* Au₃NaTe₂ (R3̄m): r2SCAN magnetic moment 0.00 μB/formula unit
* CuCl₂ (Pbam): r2SCAN+rVV10 (remark: the magnetic order is undecided) magnetic moment 0.00 μB/formula unit
* InCo₆Fe₅ (Immm): HISS (remark: another spin order may be lower) magnetic moment 25.15 μB/formula unit
* FeMn₂Sb₂ (P3m1): r2SCAN magnetic moment 0.00 μB/formula unit
* La2NiTiO6 (P21/c): r2SCAN+U magnetic moment 0.00 μB/formula unit
* Zn₃Zr₂Hf₂ (I4/mmm): r2SCAN magnetic moment 0.00 μB/formula unit
* La₁₀Si₈O₃ (P6/mmm): r2SCAN+rVV10 magnetic moment 0.00 μB/formula unit
* VCd₁₁Hg₁₂O₂₄ (C2/m): r2SCAN (remark: the magnetic order is undecided) magnetic moment 0.00 μB/formula unit
* Cu₅AgTa₂Ti₂ (P4mm): r2SCAN+rVV10 (remark: another spin order may be lower) magnetic moment 0.93 μB/formula unit
* GaGeSb (Imm2): r2SCAN+rVV10 magnetic moment 0.00 μB/formula unit
* CoHfP (Pnma): r2SCAN+rVV10 magnetic moment 0.00 μB/formula unit
* Hf₃Ge₇TcSiF₃₂ (Pm): r2SCAN+rVV10 (remark: the magnetic order is undecided) magnetic moment 5.00 μB/formula unit
* Co₃Fe₁₃ (P4/mmm): r2SCAN magnetic moment 39.69 μB/formula unit
* Mn₃Ba₈N₈ (C2/m): r2SCAN magnetic moment 0.36 μB/formula unit
* Np₃MgK₄O₁₂ (Im3̄m): r2SCAN magnetic moment 0.00 μB/formula unit
* Ta₂Zn₂Mg₂O₉ (P3̄c1): r2SCAN magnetic moment 0.00 μB/formula unit